{"formula": "tetragonal Al8Pd4Th", "sg": "I4/mmm", "xc": "PET-OMat-S (machine-learned potential)", "volume of the unit cell (Z = 2) [Å³]": 434.1}